DFT results

Formula & Space group & Case & Theory & Result \\
\hline
AlGeO3 & P-31m, #162 & - & r²SCAN & entropy of lattice vibrations at 50 K 2.0 J/(mol K); entropy of lattice vibrations at 100 K 11.0 J/(mol K); entropy of lattice vibrations at 200 K 38.5 J/(mol K); entropy of lattice vibrations at 298 K 67.0 J/(mol K); entropy of lattice vibrations at 600 K 137.0 J/(mol K); entropy of lattice vibrations at 1000 K 196.0 J/(mol K) \\
ordered Hf0.5Zr0.25Ti0.25N & Pmm2, #25 & - & PBEsol+DMFT & linear specific heat coefficient γ 1.808 mJ/(mol K²) \\
tetragonal spinel CdMn2O4 & - & - & r²SCAN+U & constant-volume heat capacity (Cv, 50 K) 21.7 J/(mol K); constant-volume heat capacity (Cv, 100 K) 55.3 J/(mol K); constant-volume heat capacity (Cv, 200 K) 107.8 J/(mol K); constant-volume heat capacity (Cv, 298 K) 135.1 J/(mol K); constant-volume heat capacity (Cv, 600 K) 163.1 J/(mol K); constant-volume heat capacity (Cv, 1000 K) 170.1 J/(mol K) \\
ScCoGe & - & (10-10)-oriented film, ca. 11 Å thick, in the ordered crystal's own setting, outermost Sc sites occupied by Y & PBEsol+DMFT & linear specific heat coefficient γ 7.920 mJ/(mol K²) \\
CaNi2AgZn2 & P-3m1, #164 & - & PBEsol+DMFT & linear specific heat coefficient γ 8.160 mJ/(mol K²) \\
Ti3Mo2Ni & P4/mmm, #123 & - & r²SCAN & energy above the hull (EAH) 54 meV per atom; energy of cohesion 5.16 eV atom⁻¹; D(EF) 1.03 per eV per atom; unrenormalized Sommerfeld coefficient γ0 14.52 mJ/(mol K²); density 7.29 g/cm³ \\
Ga2TeSe2 & I41md, #109 & - & r²SCAN+rVV10 & constant-volume heat capacity (Cv, 50 K) 47.0 J/(mol K); constant-volume heat capacity (Cv, 100 K) 84.0 J/(mol K); constant-volume heat capacity (Cv, 200 K) 111.0 J/(mol K); constant-volume heat capacity (Cv, 298 K) 118.0 J/(mol K); constant-volume heat capacity (Cv, 600 K) 123.0 J/(mol K); constant-volume heat capacity (Cv, 1000 K) 124.0 J/(mol K) \\
Y2C3N6 & C2/m, #12 & - & PBEsol & lowest Γ-point phonon frequency excluding acoustic modes (imaginary reported as negative) 109.1 cm-1; relative permittivity εr (electronic contribution, averaged over directions) 4.658; linear CTE α_avg (300 K) 8.027 ppm/°C; Grüneisen γ(300 K) 1.052; constant-pressure heat capacity (Cp) at 300 K 182.2 J/(mol K); absolute entropy at 298.15 K 184.1 J/(mol K) \\